Computed values

RhSc6Te2 (space group P-62m)
functional: r2SCAN+rVV10, for its lowest face
γs: 0.96 J m-2
WF: 3.27 eV